DFT results

HSE06 + spin-orbit coupling gives n-type conduction in VOF3 in P2_1/c (remark: The electrons are so heavy that they may hop rather than move in bands, which the calculation assumes) a Seebeck coefficient S at T = 300 K and doping concentration 1e+18 cm⁻³ of -799 μV K⁻¹, a Seebeck coefficient S at T = 300 K and doping concentration 1e+19 cm⁻³ of -600 μV K⁻¹, a Seebeck coefficient S at T = 300 K and doping concentration 1e+20 cm⁻³ of -402 μV K⁻¹ and a Seebeck coefficient S at T = 300 K and doping concentration 1e+21 cm⁻³ of -204 μV K⁻¹.

r2SCAN + spin-orbit coupling predicts that n-type conduction in SrYCuSe2S in Cmcm has a Seebeck coefficient S at T = 300 K and doping concentration 1e+18 cm⁻³ of -431 μV K⁻¹, a Seebeck coefficient S at T = 300 K and doping concentration 1e+19 cm⁻³ of -238 μV K⁻¹ and a Seebeck coefficient S at T = 300 K and doping concentration 1e+20 cm⁻³ of -83 μV K⁻¹.

HSE06 + spin-orbit coupling gives electrons in Mg2ZnF6 in Pnnm a Seebeck coefficient S at T = 300 K and doping concentration 1e+18 cm⁻³ of -415 μV K⁻¹, a Seebeck coefficient S at T = 300 K and doping concentration 1e+19 cm⁻³ of -224 μV K⁻¹ and a Seebeck coefficient S at T = 300 K and doping concentration 1e+20 cm⁻³ of -74 μV K⁻¹.

r2SCAN + spin-orbit coupling predicts that n-type conduction in MgSiO3 post-perovskite in Cmcm has a Seebeck coefficient S at T = 300 K and doping concentration 1e+18 cm⁻³ of -377 μV K⁻¹, a Seebeck coefficient S at T = 300 K and doping concentration 1e+19 cm⁻³ of -188 μV K⁻¹ and a Seebeck coefficient S at T = 300 K and doping concentration 1e+20 cm⁻³ of -56 μV K⁻¹.

r2SCAN + spin-orbit coupling predicts that n-type conduction in Ba4BiSbO in I4mm (remark: The undoped crystal's own electrons and holes change the coefficient by 10 μV/K or more up to 10¹⁸ per cm³ at 900 K, and the second set's often at heavier doping and lower temperature too. Those values hang on the gap, and on giving electrons and holes the same relaxation time. r2SCAN usually makes a gap too narrow. HSE06 gives these bands a gap of 0.70 eV) has a Seebeck coefficient S at T = 300 K and doping concentration 1e+18 cm⁻³ of -328 μV K⁻¹, a Seebeck coefficient S at T = 300 K and doping concentration 1e+19 cm⁻³ of -150 μV K⁻¹, a Seebeck coefficient S at T = 300 K and doping concentration 1e+20 cm⁻³ of -45 μV K⁻¹ and a Seebeck coefficient S at T = 300 K and doping concentration 1e+21 cm⁻³ of -35 μV K⁻¹.

HSE06 + spin-orbit coupling predicts that n-type conduction in Ag2ZnSiTe4 in I-42m has a Seebeck coefficient S at T = 300 K and doping concentration 1e+18 cm⁻³ of -247 μV K⁻¹, a Seebeck coefficient S at T = 300 K and doping concentration 1e+19 cm⁻³ of -130 μV K⁻¹ and a Seebeck coefficient S at T = 300 K and doping concentration 1e+20 cm⁻³ of -65 μV K⁻¹.

HSE06 + spin-orbit coupling gives n-type conduction in triclinic hilgardite (Ca2B5O9Cl·H2O) in P1 a Seebeck coefficient S at T = 300 K and doping concentration 1e+18 cm⁻³ of -422 μV K⁻¹, a Seebeck coefficient S at T = 300 K and doping concentration 1e+19 cm⁻³ of -230 μV K⁻¹ and a Seebeck coefficient S at T = 300 K and doping concentration 1e+20 cm⁻³ of -78 μV K⁻¹.

HSE06 + spin-orbit coupling gives hole transport in 2H-CuAlO2 a Seebeck coefficient S at T = 300 K and doping concentration 1e+18 cm⁻³ of 836 μV K⁻¹, a Seebeck coefficient S at T = 300 K and doping concentration 1e+19 cm⁻³ of 637 μV K⁻¹, a Seebeck coefficient S at T = 300 K and doping concentration 1e+20 cm⁻³ of 439 μV K⁻¹ and a Seebeck coefficient S at T = 300 K and doping concentration 1e+21 cm⁻³ of 240 μV K⁻¹.

r2SCAN + spin-orbit coupling gives n-type conduction in BaGe2O5 in Cmce a Seebeck coefficient S at T = 300 K and doping concentration 1e+18 cm⁻³ of -350 μV K⁻¹, a Seebeck coefficient S at T = 300 K and doping concentration 1e+19 cm⁻³ of -166 μV K⁻¹ and a Seebeck coefficient S at T = 300 K and doping concentration 1e+20 cm⁻³ of -51 μV K⁻¹.

HSE06 + spin-orbit coupling predicts that n-type conduction in LaScO2S in P4mm has a Seebeck coefficient S at T = 300 K and doping concentration 1e+18 cm⁻³ of -524 μV K⁻¹, a Seebeck coefficient S at T = 300 K and doping concentration 1e+19 cm⁻³ of -328 μV K⁻¹, a Seebeck coefficient S at T = 300 K and doping concentration 1e+20 cm⁻³ of -148 μV K⁻¹ and a Seebeck coefficient S at T = 300 K and doping concentration 1e+21 cm⁻³ of -60 μV K⁻¹.

r2SCAN + spin-orbit coupling predicts that hole transport in Pb2MgWO6 in Fm-3m has a Seebeck coefficient S at T = 300 K and doping concentration 1e+18 cm⁻³ of 512 μV K⁻¹, a Seebeck coefficient S at T = 300 K and doping concentration 1e+19 cm⁻³ of 316 μV K⁻¹, a Seebeck coefficient S at T = 300 K and doping concentration 1e+20 cm⁻³ of 138 μV K⁻¹ and a Seebeck coefficient S at T = 300 K and doping concentration 1e+21 cm⁻³ of 69 μV K⁻¹.

r2SCAN + spin-orbit coupling predicts that hole transport in AgInTe2 in P-4m2 (remark: The undoped crystal's own electrons and holes change the coefficient by 10 μV/K or more up to 10¹⁸ per cm³ at 300 K, up to 10¹⁹ at 600 K and up to 10²⁰ at 900 K, and the second set's often at heavier doping and lower temperature too. Those values, of which some even have their sign reversed, hang on the gap, and on giving electrons and holes the same relaxation time. r2SCAN usually makes a gap too narrow. HSE06 gives these bands a gap of 0.45 eV) has a Seebeck coefficient S at T = 300 K and doping concentration 1e+18 cm⁻³ of 282 μV K⁻¹, a Seebeck coefficient S at T = 300 K and doping concentration 1e+19 cm⁻³ of 215 μV K⁻¹, a Seebeck coefficient S at T = 300 K and doping concentration 1e+20 cm⁻³ of 101 μV K⁻¹ and a Seebeck coefficient S at T = 300 K and doping concentration 1e+21 cm⁻³ of 35 μV K⁻¹.